crystal	symmetry	case	functional	remark	result	measured
Cu1 Gd1 O3	R-3c, rhombohedral	-	r2SCAN+U	-	formation enthalpy -2.20 eV/atom	-
Ag1 Ge4 Pd2	R-3m, rhombohedral	-	r2SCAN	-	ε1 at 633 nm -10; ε″(633 nm) 18	-
Ca1 Cs2 O8 S2	R-3m, rhombohedral	-	PBEsol	-	softest optical mode frequency at q = 0 (negative if unstable) -56.69 cm^-1; ε∞ (isotropic average) 2.779; isotropically averaged refractive index n(λ → ∞) 1.667; birefringence (ne − no) -0.008	-
melt-quenched amorphous Si-Y-Al-O-N (cation ratio Si:Y:Al = 39:36:25, N/(N+O) = 0.2)	-	-	r2SCAN+rVV10	a learned potential made the glass	amorphous limit of thermal conductivity (Cahill–Pohl) at room temperature 1.2 W/(m K); high-temperature minimum thermal conductivity (Cahill model) 1.4 W/(m K); longitudinal sound velocity 6.44 km s⁻¹; transverse acoustic velocity 3.56 km s⁻¹	-
Tl2Hg3Te4	C2/c	-	r2SCAN+rVV10	-	single-crystal elastic constant C44 20.6 GPa; single-crystal elastic constant C55 10.1 GPa; single-crystal elastic constant C66 18.2 GPa; single-crystal elastic constant C15 2.4 GPa; single-crystal elastic constant C25 2.9 GPa; single-crystal elastic constant C35 -0.3 GPa	-
C2 In1 Sb1 Zr4	P-6m2, hexagonal	-	r2SCAN	-	C 2p PDOS per atom integrated over occupied states 3.3; C 2p-band center vs. EF (occupied states) -3.32 eV; Sb 5s PDOS per atom integrated over occupied states 1.6; Sb 5s-band center vs. EF (occupied states) -9.97 eV; Sb 5p PDOS per atom integrated over occupied states 3.5; Sb 5p-band center vs. EF (occupied states) -3.54 eV	-
Li1 Mg1 O4 V1	Cmcm, orthorhombic	-	r2SCAN	-	conduction-band Fröhlich electron–phonon coupling constant 5.39; electron polaron stabilization energy 440 meV; hole polaron coupling constant (Froehlich alpha) 3.43; polaronic binding energy of a hole 272 meV; polaron-renormalized hole effective mass 4.8 m0; ⟨ħω_LO⟩ 75 meV	-
ZrPt	Cmcm	-	vdW-DF2	-	formation enthalpy -1.15 eV/atom	formation enthalpy -190 kJ/mol
ZrN (100) (Fm-3m) covered by LaSb (100) (Fm-3m)	-	-	r2SCAN+rVV10	-	work of separation 1.37 J m-2; closest atomic contact across the interface 2.84 Å; ΔΦ (film relative to the substrate) 1.69 eV	-
Br6 K1 Li1 Pu1	P-31c, trigonal	-	r2SCAN+rVV10	-	E above hull 25 meV/atom; E_coh 3.40 eV/atom; ρ 4.25 g/cc; formation energy with SOC -1.722 eV/atom	-
4H-SiC	P63mc, hexagonal	complex of a fluorine-for-carbon substitution and a vanadium-for-silicon substitution	HSE06	F_C–V_Si(+4) may not be converged	total magnetisation (charge state +4) 0 Bohr magnetons	-
BaY2Zn6	P6/mmm	-	r2SCAN	-	ε1 at 633 nm -6.7; ε″(633 nm) 9.7	-
In1 P5 Zn4	P-1, triclinic	-	r2SCAN+rVV10	-	ρ 4.49 g/cc; ΔE vs. competing phases 38 meV/atom; E_coh 2.97 eV/atom	-
K1 Mn1 O4 P1	P-1, triclinic	-	PBEsol+DMFT at 600 K, paramagnetic	-	largest single-axis instantaneous local moment from dynamical mean-field theory 4.87 Bohr magnetons; largest PM-state long-lived site magnetic moment along one axis calculated with DMFT 4.86 Bohr magnetons; paramagnetic bandgap Eg calculated with DMFT 5.01 eV	-
C3H9In	R-3, rhombohedral	-	r2SCAN+rVV10 shifted to the HSE06 gap	-	n∞ 1.64; electronic contribution to the dielectric constant 2.70; n at 589 nm 1.68; Δn (long-wavelength limit) 0.003; Δn at 589 nm 0.005; Abbe number (νd) 28	-
Ag2 Cd1 S4 Si1	Pmn21, orthorhombic	valence-band holes	r2SCAN+SOC	-	peak thermoelectric power factor per relaxation time at room temperature for a thermopower magnitude of 100 μV/K or more 5.6 ×10¹⁰ W/(m K² s)	-